Computed values

monoclinic K2CdGeSe2S2 [C2]
functional: GGA-PBEsol
cell volume V (16 atoms): 404.8 Å³
volume per atom: 25.30 Å³

hexagonal Co6ZnGaSn4 [P6/mmm]
functional: HSE06
remark: doubtful
cell volume V: 206.5 Å³
number of atoms in the cell: 12

monoclinic Ni4PtSe8 [C2/m]
functional: r²SCAN
cell volume V (26 atoms): 486.2 Å³

rhombohedral LiBeF3 (lithium trifluoroberyllate) [R-3]
functional: r2SCAN+rVV10
cell volume V (hexagonal axes): 2972 Å³
number of formula units Z: 36

trigonal CdMg5S5Se [P3m1]
functional: LDA
cell volume V (12 atoms): 278.9 Å³
volume per atom: 23.24 Å³

BaPdAs [P-6m2]
functional: r2SCAN+rVV10
cell volume V: 77.50 Å³
number of formula units Z: 1
volume per atom: 25.83 Å³

Lu2NiTiO6 [R-3]
functional: r2SCAN+U
cell volume V (hexagonal axes, 30 atoms): 341.4 Å³
volume per atom: 11.38 Å³

rhombohedral Ga5Al2SbAs6 [R3m]
functional: GFN1-xTB (tight binding)
cell volume V (hexagonal axes): 1010 Å³
number of atoms in the cell: 42

trigonal Ga2AlP2As [P3m1]
functional: GFN1-xTB (tight binding)
cell volume V: 134.4 Å³
number of formula units Z: 1
volume per atom: 22.40 Å³

hexagonal HfSTe [P6_3mc]
functional: rev-vdW-DF2
cell volume V (Z = 2): 157.4 Å³

NbW3S8 [P-6m2]
functional: PBE+D3(BJ)
cell volume V: 212.0 Å³
number of atoms in the cell: 12
volume per atom: 17.66 Å³

B3 aluminum phosphide
functional: GFN1-xTB (tight binding)
cell volume V: 172.0 Å³
number of formula units Z: 4

LaIrSi2 [Cmcm]
functional: r²SCAN
cell volume V: 310.9 Å³
number of formula units Z: 4

orthorhombic Cs2Au2SnS4 [Fddd]
functional: HSEsol
cell volume V (Z = 8): 2164 Å³

rhombohedral NaCdTeI [R3m]
functional: r²SCAN
cell volume V (hexagonal axes): 386.0 Å³
number of formula units Z: 3

ThMn12-type SmTiFe11 [Imm2]
functional: GGA-PBE
cell volume V (Z = 2): 341.9 Å³